Calculated properties

At the r²SCAN+U level, LiMnPaO5 in C2/c, #15 shows an absolute value of the nuclear quadrupole coupling constant of manganese of 15.3 MHz and a frequency of the uppermost Mn NQR line of 4.50 MHz.

At the MACE-MPA-0+D3(BJ) (machine-learned potential) level, a sheet of Ca2PbI6 in P-31m, #162 (2 layers) shows a cleavage energy of 0.18 J m-2.